* Pb4MgTiNb2O12 (Pmm2): DFT-r2SCAN total magnetic moment 0.00 μB per formula unit
* Ga₂ZnEu (No. 63): mBEEF (remark: another spin order may be lower) total magnetic moment 7.20 μB per formula unit